First-principles data

Q: What does r2SCAN give for Au1 Mn1 Pd1 Zn1 (I-4m2, #119)?
A: The EFG V_zz (Mn) is -1.60 ×10²¹ V/m², the Mn-site field-gradient asymmetry parameter is 0.00, the magnitude of C_Q(Mn) is 12.8 MHz, the highest zero-field quadrupole resonance frequency of the Mn nuclei is 3.83 MHz and the Pd-site field-gradient asymmetry parameter is 0.00.

Task: estimate the r2SCAN result for N_i migration in rocksalt MgO (Fm-3m, #225) (q = -1).
Answer: 3D migration barrier 1.26 eV

Task: estimate the BEEF-vdW result for MgZn2SSe2 (I-4m2) (+2% biaxial strain in the (100) plane).
Answer: elastic strain energy 5.821 meV/atom and average in-plane stress (tensile positive) 2.014 GPa

Q: What does HSE06 with spin–orbit coupling give for valence-band holes in Au7 I1 P10 (P-31m, #162)?
A: The absolute Seebeck coefficient S(T = 300 K) at doping level N = 1e+18 cm⁻³ is 604 μV/K, the absolute Seebeck coefficient S(T = 300 K) at doping level N = 1e+19 cm⁻³ is 406 μV/K, the absolute Seebeck coefficient S(T = 300 K) at doping level N = 1e+20 cm⁻³ is 213 μV/K and the absolute Seebeck coefficient S(T = 300 K) at doping level N = 1e+21 cm⁻³ is 46 μV/K.

Task: estimate the PBEsol result for Ca4Ag3Bi (R-3m).
Answer: enthalpy of formation -0.45 eV/atom

Q: What does r2SCAN give for the Al2 Ca2 O5 (011) surface (Ima2, #46) (remark: may be polar)?
A: The surface energy γ is 1.70 J/m^2.

Task: estimate the r2SCAN with HSE06 band edges result for Al on Ti's site in baddeleyite-type TiO2 (P21/c).
Answer: E(+1/0) - E_VBM 0.46 eV, E_CBM - E(+1/0) 3.38 eV, E(0/−1) - E_VBM 0.53 eV and E_CBM - E(0/−1) 3.31 eV

Q: What does r2SCAN give for Er1 Li2 Nd1 Se4 (P2/m, #10)?
A: The electron DOS effective mass is 0.78 m_e, the effective density of states in the conduction band at 300 K is 1.7e+19 cm⁻³, the gap to the next-higher conduction band is 0.06 eV, the valence-band hole effective mass is 0.77 m_e, the DOS effective mass m*_DOS (holes) is 1.9 m_e and the effective valence band density of states (300 K) is 6.7e+19 cm⁻³.

Task: estimate the r2SCAN result for As1 Ni1 Ta2 (P21/m, #11).
Answer: bulk modulus B_0 225 GPa

Task: estimate the r2SCAN+rVV10 result for Cd3 Cl8 Ge1 (R-3m, #166).
Answer: closest Cd–Cl contact distance 2.64 Å and closest Ge–Cl contact distance 2.68 Å

Task: estimate the r2SCAN result for a N interstitial defect (N_i) in monoclinic Pt3Si.
Answer: effective volume of one added nitrogen atom 10.6 Å^3 and net cell magnetic moment change ΔM for one added N atom 0.00 μB

Q: What does r2SCAN+rVV10 and r2SCAN give for Ge3 Se4 Sn1 (Pm, #6)?
A: The second-order elastic constant C11 is 36.6 GPa, the second-order elastic constant C12 is 33.9 GPa, the second-order elastic constant C13 is 11.8 GPa, the second-order elastic constant C22 is 86.2 GPa, the second-order elastic constant C23 is 11.5 GPa and the second-order elastic constant C33 is 50.3 GPa.

Q: What does HSE06 give for Bi1 Na2 Se4 Y1 (P2/m, #10) (constrained to the Na2AcBiSe4 lattice)?
A: The calculated minimum direct band gap is 2.222 eV.

Q: What does PBEsol give for Cu1 Ru1 Zr4 (Cmmm, #65) (+0.5% equibiaxial strain in (100))?
A: The lowest optical phonon frequency at Γ (imaginary shown as negative) is 92.42 1/cm.

Q: What does HSE06 give for B2 Ge1 Mn1 O6 (R-3, #148)?
A: The electronic dielectric constant is 3.30, the index of refraction is 1.82, the linear birefringence is 0.106, the R (below E_g) is 0.084 and the electronic polarizability α_e is 9.53 Å³ per formula unit.

Q: What does r2SCAN give for Pd3 Se2 Tl2 (R-3m, #166)?
A: The Pd 4d orbital occupancy per atom is 9.2, the band center ε_4d − E_F of occupied Pd states is -2.91 eV, the Tl 6s orbital occupancy per atom is 1.6, the band center ε_6s − E_F of occupied Tl states is -5.75 eV, the Tl 6p orbital occupancy per atom is 1.4 and the Se 4p orbital occupancy per atom is 4.3.

Task: estimate the r2SCAN result for MnInAlS4 (I-4) (at 300 K).
Answer: third-order force as a percentage of the second-order force for classical thermal displacements 18, Γ_4ph as a percentage of Γ_total for heat-carrying phonons 9 and percentage of κ_lat carried by phonon coherences 1

Q: What does r2SCAN give for ScHf2Rh4Zn (R-3m)?
A: The ρλ along the worst axis is 12.8 ×10⁻¹⁶ Ω m².

Task: estimate the r2SCAN result for Cr1 Ga1 Ru1 V1 (F-43m, #216).
Answer: Re ε_r at 633 nm wavelength 16 and imaginary permittivity ε″ at 633 nm 22

Task: estimate the r2SCAN+rVV10 result for Cs2 O2 Pb1 (P-1, #2).
Answer: energy above the ground-state hull 0.0 meV/atom, atomisation energy per atom 3.50 eV/atom, density ρ 6.07 g cm⁻³ and DFT+SOC formation energy -1.400 eV/atom

Q: What does r2SCAN+rVV10 give for a-HfO2-SiO2-La2O3 (28.6 mol% SiO2 and 9.9 mol% La2O3, balance HfO2) (remark: a learned potential made the glass)?
A: The vibrational specific heat (harmonic, T = 100 K) is 0.139 J g⁻¹ K⁻¹, the vibrational specific heat (harmonic, T = 150 K) is 0.204 J g⁻¹ K⁻¹, the vibrational specific heat (harmonic, T = 200 K) is 0.255 J g⁻¹ K⁻¹, the vibrational specific heat (harmonic, T = 250 K) is 0.294 J g⁻¹ K⁻¹, the vibrational specific heat (harmonic, T = 300 K) is 0.324 J g⁻¹ K⁻¹ and the vibrational specific heat (harmonic, T = 400 K) is 0.364 J g⁻¹ K⁻¹.

Task: estimate the r2SCAN result for Al2 Co1 Nb6 (P-62m, #189).
Answer: enthalpy of formation -0.18 eV/atom

Task: estimate the r2SCAN and r2SCAN+rVV10 result for C6H4MoN6O8Zn2 (I-42m, #121).
Answer: n (E ⊥ c) 1.525 and refractive index for polarisation parallel to the c-axis 1.602

Q: What does r2SCAN with spin–orbit coupling give for TeSe2 (R-3m) (remark: The undoped crystal's own electrons and holes change the coefficient by 10 μV/K or more up to 10¹⁹ per cm³ at 300 K, up to 10²⁰ at 600 K and up to 10²⁰ at 900 K, and the second set's often at heavier doping and lower temperature too. Those values, of which some even have their sign reversed, hang on the gap, and on giving electrons and holes the same relaxation time. r2SCAN usually makes a gap too narrow. HSE06 gives these bands a gap of 0.25 eV)?
A: The undoped conductivity σ divided by scattering time τ at 300 K is 0.17 ×10¹⁸ per Ω m s, the undoped conductivity σ divided by scattering time τ at 600 K is 1.4 ×10¹⁸ per Ω m s and the undoped conductivity σ divided by scattering time τ at 900 K is 3.7 ×10¹⁸ per Ω m s.